Calculated properties

compound	symmetry	theory	result
Ge7C	P3m1	DFT (LDA)	volume of the conventional unit cell 158.7 Å³; number of formula units Z 1
Sr2HfTiO6	Pmm2	MACE-MPA-0 (machine-learned potential)	unit-cell volume 134.0 Å³; number of atoms in the cell 10
CeNiGa	Pnma	DFT-r2SCAN	unit cell volume (12 atoms) 220.1 Å³
ordered Mg0.75Zn0.25O	Cmmm	DFT-PBE	unit cell volume (16 atoms) 156.1 Å³
AlSBr	Pnma	r²SCAN+rVV10	volume of the conventional unit cell (Z = 4) 305.0 Å³; volume per atom 25.42 Å³
rock-salt CsCl	-	DFT-r2SCAN	unit-cell volume 341.6 Å³; number of atoms in the cell 8
Ag7Ni2	I4/mmm	DFT-r2SCAN	volume of the unit cell 282.7 Å³; number of formula units Z 2
Fe4CoNi	Pm	DFT-PBEsol	conventional cell volume 66.39 Å³; number of formula units Z 1; volume per atom 11.06 Å³
NaY2C	P63/mmc	DFT-r2SCAN	unit cell volume (Z = 2) 212.7 Å³
IrGe	P2_13	MACE-MPA-0 (machine-learned potential)	unit cell volume (Z = 4) 117.4 Å³
Ho2Ni3Ir	R-3m	DFT-r2SCAN	volume of the conventional unit cell (hexagonal axes) 277.9 Å³; number of formula units Z 3; volume per atom 15.44 Å³
V3Mo2Cr2	C2/m	DFT-r2SCAN	cell volume V 192.5 Å³; number of formula units Z 2
2H-WTe2	P63/mmc	optPBE-vdW	cell volume V (6 atoms) 162.0 Å³; volume per atom 26.99 Å³
Al2BN3	P3m1	DFT-r2SCAN	unit-cell volume (Z = 2) 107.7 Å³; volume per atom 8.978 Å³
CoPSe	P2_13	DFT-PBEsol	unit cell volume 168.2 Å³; number of formula units Z 4
IrGaSn	Cmce	DFT-r2SCAN	volume of the unit cell (24 atoms) 445.4 Å³